Simulation summary

## SrAl2O4 in C2
r2SCAN+rVV10 results
frequency of the lowest Γ-point optical mode: 76 cm⁻¹
highest zone-centre phonon wavenumber with the longitudinal-optical (LO) correction: 950 cm⁻¹